Simulation summary

When Ag2Mn2NpS6 [C2/m] is calculated with r2SCAN meta-GGA, the dNN(Mn–S) is 2.40 Å, the dNN(Ag–S) is 2.51 Å and the dNN(Np–S) is 2.66 Å.

When Ba6PTe2Br3 [No. 12] is calculated with r2SCAN+rVV10, the dNN(Ba–P) is 3.17 Å, the dNN(Ba–Br) is 3.35 Å and the dNN(Ba–Te) is 3.40 Å.

When KAs [No. 19] is calculated with r2SCAN+rVV10, the NN As–As separation is 2.48 Å and the dNN(K–As) is 3.28 Å.

When Hf2MnAl3 [R-3m] is calculated with r2SCAN meta-GGA, the dNN(Mn–Al) is 2.61 Å and the dNN(Hf–Al) is 3.03 Å.

We ran r2SCAN meta-GGA on Sc3IrO [No. 63] and found that its dNN(Sc–O) is 2.21 Å and its dNN(Sc–Ir) is 2.71 Å.

We ran r2SCAN+rVV10 on SrAu2SnS4 [No. 23] and found that its dNN(Au–S) is 2.32 Å, its dNN(Sn–S) is 2.43 Å and its dNN(Sr–S) is 3.05 Å.

When Sc3Ga4 [Immm] is calculated with r2SCAN meta-GGA, the NN Ga–Ga separation is 2.44 Å and the dNN(Sc–Ga) is 2.84 Å.

When K2NaEuCl6 [No. 166] is calculated with r2SCAN+rVV10, the dNN(Eu–Cl) is 2.65 Å, the dNN(Na–Cl) is 2.66 Å and the dNN(K–Cl) is 3.39 Å.

When Ti6ZnSn [No. 187] is calculated with r2SCAN meta-GGA, the NN Ti–Ti separation is 2.86 Å, the dNN(Ti–Zn) is 2.88 Å and the dNN(Ti–Sn) is 2.89 Å.

We ran r2SCAN meta-GGA on K2CdZnF6 [No. 225] and found that its dNN(Zn–F) is 2.01 Å, its dNN(Cd–F) is 2.20 Å and its dNN(K–F) is 2.98 Å.

When Ta3Cr3C [No. 227] is calculated with r2SCAN meta-GGA, the dNN(Ta–C) is 2.17 Å and the NN Cr–Cr separation is 2.45 Å.

We ran r2SCAN+rVV10 on Mg4Te3S [No. 31] and found that its dNN(Mg–S) is 2.46 Å and its dNN(Mg–Te) is 2.77 Å.

We ran r2SCAN+rVV10 on C8H17NO2 [No. 4] and found that its dNN(H–N) is 1.04 Å, its dNN(C–H) is 1.09 Å and its dNN(C–O) is 1.25 Å.

We ran r2SCAN meta-GGA on CuZn3InS5 [P1] and found that its dNN(Cu–S) is 2.29 Å, its dNN(Zn–S) is 2.30 Å and its dNN(In–S) is 2.46 Å.

We ran r2SCAN meta-GGA on AcPO4 [P21/c] and found that its dNN(P–O) is 1.53 Å and its dNN(Ac–O) is 2.56 Å.

When Rb2Rh(IO3)6 [R-3] is calculated with r2SCAN meta-GGA, the dNN(I–O) is 1.80 Å, the dNN(Rh–O) is 1.98 Å and the dNN(Rb–O) is 2.89 Å.

We ran r2SCAN+U+rVV10 on KCoFe2Cl8 [P1] and found that its dNN(Fe–Cl) is 2.18 Å, its dNN(Co–Cl) is 2.36 Å and its dNN(K–Cl) is 3.07 Å.

We ran r2SCAN meta-GGA on SrNi2In [No. 51] and found that its NN Ni–Ni separation is 2.50 Å, its dNN(Ni–In) is 2.63 Å and its dNN(Sr–Ni) is 2.84 Å.

When Na2Co2MnO6 [No. 12] is calculated with r2SCAN+U, the dNN(Mn–O) is 1.90 Å, the dNN(Co–O) is 1.91 Å and the dNN(Na–O) is 2.34 Å.

We ran r2SCAN+rVV10 on Ba8P5Se [No. 82] and found that its dNN(Ba–P) is 3.21 Å and its dNN(Ba–Se) is 3.28 Å.

When Mg30CoVO32 [No. 123] is calculated with r2SCAN+U, the dNN(Mg–O) is 2.07 Å, the dNN(Co–O) is 2.13 Å and the dNN(V–O) is 2.14 Å.

When Sr2Pt4P3 [No. 119] is calculated with r2SCAN meta-GGA, the dNN(Pt–P) is 2.34 Å and the dNN(Sr–P) is 3.13 Å.

When Rb3BiV2O8 [No. 164] is calculated with r2SCAN meta-GGA, the dNN(V–O) is 1.65 Å, the dNN(Bi–O) is 2.34 Å and the dNN(Rb–O) is 2.72 Å.

When Tl2Ni3Se4 [Fmmm] is calculated with r2SCAN meta-GGA, the dNN(Ni–Se) is 2.32 Å and the dNN(Tl–Se) is 3.49 Å.